Calculated properties

[r2SCAN] RhK2Cl2F4 in I4/mmm: θ_CW = -0.91 K
[r2SCAN] MnMg4N4 in P-1: θ_CW = -25 K
[r2SCAN] Gd3VO7 in C2221: θ_CW = -19 K
[r2SCAN] Ga2CuPtTi2 in P-6m2: θ_CW = 244 K
[r2SCAN] ZnRhCoTi in F-43m: θ_CW = -126 K
[r2SCAN] Fe2Cs4S5 in P-1: θ_CW = -1220 K
[r2SCAN] Y6Cu2In in Immm: θ_CW = 14 K
[r2SCAN] CoLa6Te2 in P-62m: θ_CW = -7.5 K
[r2SCAN] IrFeLaGe2 in I-4m2: θ_CW = -448 K
[r2SCAN] weberite-type NbGd3O7 in Cmcm: θ_CW = -14 K
[r2SCAN] Gd3WO6(BO3) in P63: θ_CW = -0.97 K
[r2SCAN] IrTiBa4O8 in Cmmm: θ_CW = -4.3 K